Simulation summary

Formula	Space group	Functional	Result
MgNiPtZn	F-43m	rMS-RPBEl	unit-cell volume 221.2 Å³; number of formula units Z 4; volume per atom 13.83 Å³
Ac2HfTiO6	P2_1/c	DFT (r2SCAN)	conventional cell volume 281.4 Å³; number of formula units Z 2; volume per atom 14.07 Å³
LaSc3Si3	P-1	DFT (r2SCAN)	conventional cell volume (70 atoms) 1483 Å³; volume per atom 21.19 Å³
B14C	P1	SCAN	unit-cell volume 109.5 Å³; number of atoms in the cell 15
AlNi	Cmmm	SevenNet-0 (machine-learned potential)	unit-cell volume 168.4 Å³; number of atoms in the cell 12
Fe2CoMn	P4/mmm	MACE-MPA-0 (machine-learned potential)	unit cell volume 134.1 Å³; number of atoms in the cell 12
Tl2Cd2Cl3I3	P-4m2	PET-OMat-S (machine-learned potential)	volume of the conventional unit cell 386.9 Å³; number of formula units Z 1; volume per atom 38.69 Å³
Ni3In2Bi2	C2/m	DFT (PBE)	volume of the conventional unit cell (Z = 2) 278.8 Å³